Calculated properties

* GaSbO₃ (Pcca): r2SCAN unit cell volume (Z = 4) 267.8 Å³, volume per atom 13.39 Å³
* BaCoS₂O₈ (R3̄): PBEsol unit cell volume (hexagonal axes) 445.7 Å³, number of formula units Z 3
* CaZn₃O₄ (Amm2): PET-OMAD-S (machine-learned potential) unit cell volume 216.3 Å³, number of atoms in the cell 16
* Ba₄S₃ (R3̄m): r2SCAN+rVV10 unit cell volume (hexagonal axes, 21 atoms) 793.2 Å³
* Nb₅Mn (P4/mmm): PBEsol unit cell volume 97.80 Å³, number of atoms in the cell 6
* Ag₂BeSnTe₄ (I4̄): r2SCAN+rVV10 unit cell volume 476.6 Å³, number of formula units Z 2
* Mn₃CuAu (P4/nmm): r2SCAN unit cell volume 145.9 Å³, number of formula units Z 2, volume per atom 14.59 Å³
* AlB₂N₃ (Cmc2₁): r2SCAN+D3(BJ) unit cell volume (Z = 4) 172.2 Å³
* La4O4Se3 (Amm2): r2SCAN unit cell volume 465.5 Å³, number of formula units Z 2
* Li₂CrVO₄ (C2/m): r2SCAN+U unit cell volume (Z = 2) 141.4 Å³, volume per atom 8.840 Å³
* Mg₂SnGeN₄ (Pc): PBEsol unit cell volume 205.4 Å³, number of formula units Z 2
* Mg₂ScNbO₆ (Pmm2): SevenNet-0 (machine-learned potential) unit cell volume (10 atoms) 141.8 Å³, volume per atom 14.18 Å³
* Cs₅AuO₂Se (P4/mmm): SevenNet-0 (machine-learned potential) unit cell volume (9 atoms) 350.1 Å³
* ZrCu₂P₂ (P3̄m1): r2SCAN unit cell volume (Z = 1) 77.00 Å³
* Eu(SH)Br (P6₃mc): r2SCAN+rVV10 unit cell volume (8 atoms) 206.4 Å³
* HfMn9O20 (C2/m): PBE+U unit cell volume (60 atoms) 604.8 Å³
* SrSiF₆ (R3̄m): r2SCAN unit cell volume (hexagonal axes) 279.4 Å³, number of formula units Z 3, volume per atom 11.64 Å³
* GaZn₅ (P6̄m2): r2SCAN+SOC unit cell volume (Z = 1) 89.78 Å³, volume per atom 14.96 Å³
* Mo₂InC (R3m): PET-OMAD-S (machine-learned potential) unit cell volume (hexagonal axes, Z = 3) 172.4 Å³
* V4AuAlC2 (P-6m2): LDA unit cell volume 92.95 Å³, number of formula units Z 1
* Al₈As₇Sb (I4̄2m): GFN1-xTB (tight binding) unit cell volume 707.7 Å³, number of formula units Z 2
* La₂AgSi (Fm3̄m): WC unit cell volume 410.9 Å³, number of formula units Z 4
* Sc₂Co (I4/mcm): HSE12s unit cell volume 223.1 Å³, number of formula units Z 4, volume per atom 18.60 Å³
* Ca2Nb2O7 (Fd-3m): r2SCAN+rVV10 unit cell volume 1127 Å³, number of formula units Z 8
* AuHg₂InS₄ (Cm): PBEsol unit cell volume (16 atoms) 393.3 Å³
* TiVGe (Ima2): MACE-MPA-0 (machine-learned potential) unit cell volume (12 atoms) 181.9 Å³
* BaAg₂Pb₂ (I4/mmm): r2SCAN-L unit cell volume 295.5 Å³, number of formula units Z 2, volume per atom 29.55 Å³
* MgSn₂Br₆ (P3̄1m): r2SCAN unit cell volume 284.2 Å³, number of formula units Z 1
* Cs₃NbO₂S₂ (Imm2): PBEsol unit cell volume 562.7 Å³, number of formula units Z 2
* MnCoN₂ (I4̄2d): r2SCAN unit cell volume (16 atoms) 150.9 Å³
* MnGaF₅ (C2/c): r2SCAN unit cell volume 355.6 Å³, number of formula units Z 4, volume per atom 12.70 Å³
* TiRuO₄ (P4̄2₁m): MACE-MPA-0 (machine-learned potential) unit cell volume 129.8 Å³, number of atoms in the cell 12